monoclinic ordered SrTe$_{0.8}$Se$_{0.2}$ (space group C2/m, No. 12) by HSE03 → calculated minimum direct energy gap 2.806 eV
beta-Si3N4 (space group P63/m), Si on N's site by r²SCAN → metastable trap level E$_t$ − E$_v$ (0/+) 2.96 eV, metastable trap level E$_t$ − E$_v$ (−/0) 2.18 eV
orthorhombic Ga1 Rh3 V12 (space group Pmmm, No. 47) by r²SCAN → imaginary part of the interband dielectric function at 3 eV 18, imaginary part of the interband dielectric function at 5 eV 9.9
RuGa2 (space group Fddd) by r²SCAN → crystallographic density D$_x$ 9.51 g/cc, formation energy ΔE$_{cp}$ relative to the most competing phases -66 meV/atom, crystal binding energy relative to isolated atoms 4.43 eV atom⁻¹
monoclinic Cl8 Fe2 Po1 (space group C2/m, No. 12) by r2SCAN+U+rVV10 → electron effective mass m$_n$* (density of states) 1.6 m_0, effective density of states in the conduction band at 300 K 5e+19 cm⁻³, ΔE to next CB (same spin) 0.24 eV, m$_h$ 7.7 m_0, density of states effective mass of holes 9.1 m_0, effective density of states for holes at T = 300 K 6.9e+20 cm⁻³
tetragonal As3 Ca2 Cu1 Pt4 (space group P-4m2, No. 115) by r²SCAN → (ρλ)_max (worst transport axis) 24.5 ×10⁻¹⁶ Ω m²
orthorhombic Bi1 In6 La1 (space group Cmmm, No. 65) by r²SCAN → formation enthalpy -0.22 eV atom⁻¹
alpha-alumina (space group R-3c, No. 167), complex formed by Cl substituting for O and Ge substituting for Al (Cl$_\text{O}$–Ge$_\text{Al}$) by PBE0 → trap level E$_t$ − E$_v$ (0/2+) 5.09 eV, trap level E$_t$ − E$_v$ (−/0) 7.39 eV, trap level E$_t$ − E$_v$ (2−/−) 7.94 eV
orthorhombic Cr1 Fe1 Nb1 (space group Amm2, No. 38) by r²SCAN → formation enthalpy 0.08 eV atom⁻¹
orthorhombic PtSi(100)/cubic NbN(100) interface by r2SCAN+rVV10 → work of separation per unit area 2.45 J m⁻², minimum interfacial distance 1.82 Å, CPD 2.14 eV
Al$_3$Sn on an amorphous HfSiO$_4$ substrate by r²SCAN (remark: a learned potential made the glass; this method failed a lab check: effective work function on HfO₂) → Φ$_m$,eff 4.016 eV
tetragonal In1 Pd5 Zn2 (space group I4/mmm, No. 139) by r²SCAN (remark: metallic, and in good metals electrons carry most of the heat) → ratio of bulk to shear moduli (K/G) 2.87, v$_l$ 4.66 km/s, shear sound velocity 2.27 km/s, average sound velocity 2.55 km/s, Debye temperature 309 K, amorphous limit of the lattice thermal conductivity 0.84 W m⁻¹ K⁻¹
A-site-ordered perovskite LaCu$_3$Fe$_4$O$_{12}$, at 300 K by r2SCAN+U → median group speed of heat-conducting phonon modes 3.7 km/s
Pb3Zn3(TeO6)(PO4)2 (space group P321) by r2SCAN + spin-orbit coupling → hole-band spin splitting 14 meV, spin splitting of the conduction band 1 meV, spin-splitting parameter α of the conduction band 0.08 eV Å
hexagonal C1 Hf2 Sb1 (space group P6$_3$/mmc, No. 194) by rev-vdW-DF2 → mean density of states in a window of roughly ±0.4 eV centred on E$_F$ 0.440 states/eV per atom
ScPd (space group Pm-3m) by r2SCAN+rVV10 → rigidity modulus 42 GPa, Young's modulus 113 GPa